Computed values

Calculations on TlNa₃K₂O₄ (space group Pnnm, No. 58) (temperature: 300) with Boltzmann equation in r2SCAN yield a mean phonon Γ/ω (r2SCAN, 300 K) of 12.3 %.